DFT results

When tetragonal Sn3AsTe2 (I4/mmm) is calculated with r2SCAN, the volume of the conventional unit cell is 351.7 Å³ and the number of formula units Z is 2.